[r²SCAN] AuZnPS4 [I-4], temperature: 300, doping: 19: computed band gap with spin-orbit coupling, negative for an overlap = 2.08 eV